Simulation summary

Formula, Symmetry, Case, Method, Remark, Result
Sc₅Al₃N₈, P2/m, "Hg substitutional on Al (site 1 of 2), 1 out of 6", EV93, "doubtful: the moment doesn't fit the electron count, so bands are partly filled on this k-mesh", net spin magnetization integrated over the cell 0.873 Bohr magnetons; largest single-site spin moment (m_max) 0.134 Bohr magnetons
cinnabar-type CdTe, -, "P substitutional on Cd, 1 out of 12", r²SCAN, doubtful, net spin magnetization integrated over the cell 1 Bohr magnetons
scheelite-type SrMoO4, I41/a, "Ag substituting for Sr, 1 in 4", GGA-PBEsol, -, net spin magnetization integrated over the cell 1 Bohr magnetons; largest single-site spin moment (m_max) 0.384 Bohr magnetons
Ir2RhCo4Ni, P4/mmm, "neutral Rh-on-Ir antisite (next to 8 Co and 4 Ni), 32-atom cell", r²SCAN, doubtful, net spin magnetization integrated over the cell 46.58 Bohr magnetons
WSe₂, P6̄m2, "Ta substitutional on W (site 1 of 3), 1 out of 12", r2SCAN+rVV10, doubtful, net spin magnetization integrated over the cell 0.174 Bohr magnetons; largest single-site spin moment (m_max) 0.038 Bohr magnetons
Cr3Ge, Pm-3n, "Mn substituting for Ge, 1 in 8", LDA, doubtful, net spin magnetization integrated over the cell 0.688 Bohr magnetons
Sn₂HfSiO₆, R3, "neutral Hf vacancy defect, supercell of 40 atoms", rVV10, doubtful, net spin magnetization integrated over the cell 1.994 Bohr magnetons; largest single-site spin moment (m_max) 0.175 Bohr magnetons
FeBiO₄, Cmmm, "neutral antisite Bi on the Fe sublattice, supercell of 24 atoms", HSE12, -, net spin magnetization integrated over the cell 14.32 Bohr magnetons; largest single-site spin moment (m_max) 4.229 Bohr magnetons
Al₈PAs₅Sb₂, Pm, "neutral interstitial Al, supercell of 48 atoms", r²SCAN, doubtful, net spin magnetization integrated over the cell 0.225 Bohr magnetons; largest single-site spin moment (m_max) 0.018 Bohr magnetons
Rb₃NiO₂, P4₁2₁2, "neutral Rb vacancy defect (12-fold site), supercell of 24 atoms", r2SCAN+rVV10, -, net spin magnetization integrated over the cell 5 Bohr magnetons; largest single-site spin moment (m_max) 1.073 Bohr magnetons
CsPbBiCl₆, P312, "neutral interstitial Cs, supercell of 27 atoms", LDA, doubtful, net spin magnetization integrated over the cell 0.249 Bohr magnetons; largest single-site spin moment (m_max) 0.034 Bohr magnetons
kesterite Cu₂ZnSnSe₄, -, "vanadium substitutional on Cu (site 1 of 2), 1 out of 8", GGA-PBEsol, "doubtful: the moment doesn't fit the electron count, so bands are partly filled on this k-mesh", net spin magnetization integrated over the cell 2.442 Bohr magnetons; largest single-site spin moment (m_max) 2.035 Bohr magnetons